According to r2SCAN+rVV10, Tl2Sc2UTe6 in C2/m has a ΔE to next VB (same spin) of 0.05 eV.